Cu2BrI in R3m
functional: GFN1-xTB (tight binding)
cell volume V (hexagonal axes, 12 atoms): 326.8 Å³

cadmium iridium fluoride (CdIrF₆) in R3̄, rhombohedral
functional: PBEsol
cell volume V (hexagonal axes): 339.1 Å³
number of formula units Z: 3
volume per atom: 14.13 Å³

hafnium molybdenum silicide (HfMo₂Si₆) in C222, orthorhombic
functional: MS1
cell volume V (Z = 2): 254.4 Å³

Na₆Be₃(BO₃)₄ in R3c, rhombohedral
functional: r²SCAN
cell volume V (hexagonal axes, 150 atoms): 1722 Å³

cubic Laves phase YCo₂
functional: PBEsol
cell volume V: 349.6 Å³
number of formula units Z: 8

manganese technetium nitride (Mn₁₅TcN₁₆) in Im3̄m, cubic
functional: r²SCAN
cell volume V: 592.0 Å³
number of formula units Z: 2
volume per atom: 9.250 Å³

BaAu2 in P6/mmm
functional: PBEsol
cell volume V: 81.57 Å³
number of formula units Z: 1

NbSn intermetallic in P2₁3, cubic
functional: PBEsol
cell volume V (Z = 4): 157.1 Å³

Rb₉Mn₂Sb₂Cl₇ in I4/mmm, tetragonal
functional: r2SCAN+rVV10
cell volume V: 1374 Å³
number of formula units Z: 2
volume per atom: 34.36 Å³

Ba2SrSn3O9 in P-3m1
functional: MACE-MPA-0 (machine-learned potential)
cell volume V: 215.9 Å³
number of atoms in the cell: 15

Lu₄SnN₂S in P6̄m2, hexagonal
functional: PBEsol
cell volume V: 137.4 Å³
number of formula units Z: 1

TaO2 in P-3m1
functional: HSE06+D3(BJ)
cell volume V (Z = 1): 36.17 Å³

AsS₃ in R3̄c, rhombohedral
functional: r2SCAN+rVV10
cell volume V (hexagonal axes): 1323 Å³
number of atoms in the cell: 48
volume per atom: 27.57 Å³

SrGeS₃ in Pm3̄m, cubic
functional: LDA
cell volume V: 104.4 Å³
number of atoms in the cell: 5
volume per atom: 20.89 Å³

cobalt copper germanide (Co₂CuGe₂) in Pmma, orthorhombic
functional: r²SCAN
cell volume V: 125.9 Å³
number of formula units Z: 2

cobalt tantalum oxide (CoTa₂O₆) in C2/m, monoclinic
functional: PBEsol
cell volume V (18 atoms): 216.1 Å³

magnesium mercury sulfide (MgHg₃S₄) in P4̄m2, tetragonal
functional: r²SCAN
cell volume V (8 atoms): 201.1 Å³

cadmium beryllium oxide (Cd₂BeO₃) in Cmc2₁, orthorhombic
functional: r²SCAN
cell volume V (24 atoms): 289.2 Å³

potassium yttrium copper oxide (KYCuO₃) in Imm2, orthorhombic
functional: SevenNet-0 (machine-learned potential)
cell volume V: 166.5 Å³
number of atoms in the cell: 12
volume per atom: 13.87 Å³

TiNiCu₂ intermetallic in P4/nmm, tetragonal
functional: LDA
cell volume V (8 atoms): 93.73 Å³

In₄AsSb₃ in I4̄2m, tetragonal
functional: LAK
cell volume V: 568.8 Å³
number of formula units Z: 2

Co₂NiRh intermetallic in I4̄m2, tetragonal
functional: r²SCAN
cell volume V (8 atoms): 93.60 Å³

SbOBr in P4/nmm
functional: HSE06+D3
cell volume V (6 atoms): 121.5 Å³

cesium tantalum niobium oxide (Cs₂TaNbO₆) in Pmm2, orthorhombic
functional: PBEsol
cell volume V: 177.0 Å³
number of atoms in the cell: 10